[r2SCAN meta-GGA] GdHfN₂ in #166: plasma frequency = 5.18 eV, rms Fermi velocity = 7.50 ×10⁵ m/s, resistivity times mean free path = 14.6 ×10⁻¹⁶ Ω m², lowest plasma frequency = 4.96 eV, highest plasma frequency = 5.58 eV, resistivity times mean free path along best axis = 12.9 ×10⁻¹⁶ Ω m²
[r2SCAN meta-GGA] Ni2AuSn in Pmmn: plasma frequency = 6.01 eV, rms Fermi velocity = 6.25 ×10⁵ m/s, resistivity times mean free path = 8.80 ×10⁻¹⁶ Ω m², lowest plasma frequency = 5.63 eV, highest plasma frequency = 6.33 eV, resistivity times mean free path along best axis = 8.06 ×10⁻¹⁶ Ω m²
[r2SCAN meta-GGA] NiPd₂Bi₄ in #12: plasma frequency = 5.43 eV, rms Fermi velocity = 7.33 ×10⁵ m/s, resistivity times mean free path = 13.2 ×10⁻¹⁶ Ω m², lowest plasma frequency = 4.73 eV, highest plasma frequency = 6.11 eV, resistivity times mean free path along best axis = 10.7 ×10⁻¹⁶ Ω m²
[r2SCAN meta-GGA] SrRh₂PdGa₄ in #166: plasma frequency = 4.42 eV, rms Fermi velocity = 5.75 ×10⁵ m/s, resistivity times mean free path = 17.3 ×10⁻¹⁶ Ω m², lowest plasma frequency = 1.83 eV, highest plasma frequency = 5.26 eV, resistivity times mean free path along best axis = 12.8 ×10⁻¹⁶ Ω m²
[r2SCAN meta-GGA] SrLaSn₆ in #123: plasma frequency = 6.09 eV, rms Fermi velocity = 9.01 ×10⁵ m/s, resistivity times mean free path = 12.8 ×10⁻¹⁶ Ω m², lowest plasma frequency = 5.91 eV, highest plasma frequency = 6.44 eV, resistivity times mean free path along best axis = 11.7 ×10⁻¹⁶ Ω m²
[r2SCAN meta-GGA] Ni₄PtZn₃ in #51: plasma frequency = 3.25 eV, rms Fermi velocity = 2.61 ×10⁵ m/s, resistivity times mean free path = 13.9 ×10⁻¹⁶ Ω m², lowest plasma frequency = 3.12 eV, highest plasma frequency = 3.46 eV, resistivity times mean free path along best axis = 12.2 ×10⁻¹⁶ Ω m²
[r2SCAN+rVV10] LaAuBi in #166: plasma frequency = 2.82 eV, rms Fermi velocity = 5.63 ×10⁵ m/s, resistivity times mean free path = 38.2 ×10⁻¹⁶ Ω m², lowest plasma frequency = 2.72 eV, highest plasma frequency = 2.87 eV, resistivity times mean free path along best axis = 36.0 ×10⁻¹⁶ Ω m²
[r2SCAN meta-GGA] Pd3Cu2Au3 in Immm: plasma frequency = 5.51 eV, rms Fermi velocity = 8.61 ×10⁵ m/s, resistivity times mean free path = 14.9 ×10⁻¹⁶ Ω m², lowest plasma frequency = 4.78 eV, highest plasma frequency = 6.09 eV, resistivity times mean free path along best axis = 12.5 ×10⁻¹⁶ Ω m²
[r2SCAN meta-GGA] AgPaS₃ in #26: plasma frequency = 0.23 eV, rms Fermi velocity = 1.32 ×10⁵ m/s, lowest plasma frequency = 0.15 eV, highest plasma frequency = 0.26 eV
[r2SCAN meta-GGA] Ta₂WFe in #225: plasma frequency = 3.88 eV, rms Fermi velocity = 4.23 ×10⁵ m/s, resistivity times mean free path = 15.4 ×10⁻¹⁶ Ω m²
[r2SCAN meta-GGA] CaHfIr2 in P4/mmm: plasma frequency = 5.41 eV, rms Fermi velocity = 8.48 ×10⁵ m/s, resistivity times mean free path = 14.7 ×10⁻¹⁶ Ω m², lowest plasma frequency = 5.02 eV, highest plasma frequency = 6.10 eV, resistivity times mean free path along best axis = 10.9 ×10⁻¹⁶ Ω m²
[r2SCAN meta-GGA] Ca₂Au₃Sb in #69: plasma frequency = 3.42 eV, rms Fermi velocity = 5.59 ×10⁵ m/s, resistivity times mean free path = 26.5 ×10⁻¹⁶ Ω m², lowest plasma frequency = 1.21 eV, highest plasma frequency = 4.14 eV, resistivity times mean free path along best axis = 17.2 ×10⁻¹⁶ Ω m²
[r2SCAN meta-GGA] Pd2HfGe in Cmcm: plasma frequency = 4.23 eV, rms Fermi velocity = 4.52 ×10⁵ m/s, resistivity times mean free path = 13.2 ×10⁻¹⁶ Ω m², lowest plasma frequency = 3.24 eV, highest plasma frequency = 5.24 eV, resistivity times mean free path along best axis = 9.09 ×10⁻¹⁶ Ω m²
[r2SCAN meta-GGA] CoNi2Sn4 in R-3m: plasma frequency = 3.70 eV, rms Fermi velocity = 4.84 ×10⁵ m/s, resistivity times mean free path = 19.4 ×10⁻¹⁶ Ω m², lowest plasma frequency = 2.10 eV, highest plasma frequency = 4.29 eV, resistivity times mean free path along best axis = 14.9 ×10⁻¹⁶ Ω m²
[r2SCAN meta-GGA] Mn₂ZnGe in #123: plasma frequency = 3.16 eV, rms Fermi velocity = 4.06 ×10⁵ m/s, resistivity times mean free path = 21.9 ×10⁻¹⁶ Ω m², lowest plasma frequency = 2.82 eV, highest plasma frequency = 3.77 eV, resistivity times mean free path along best axis = 15.2 ×10⁻¹⁶ Ω m²
[r2SCAN meta-GGA] Sr₂Au₆Si in #225: plasma frequency = 5.99 eV, rms Fermi velocity = 9.79 ×10⁵ m/s, resistivity times mean free path = 14.2 ×10⁻¹⁶ Ω m²